Calculated properties

## CsI4 (space group P21/c)
r²SCAN+rVV10 results
unit cell volume: 912.4 Å³
number of atoms in the cell: 20

## K2O (space group Pnma)
MS-B86bl results
volume of the conventional unit cell: 267.8 Å³
number of atoms in the cell: 12

## TiVSi4 (space group Amm2)
PBEsol results
unit cell volume (12 atoms): 159.5 Å³
volume per atom: 13.29 Å³

## Heusler TiFe2Ga
r2SCAN results
remark: doubtful
cell volume V: 212.0 Å³
number of atoms in the cell: 16
volume per atom: 13.25 Å³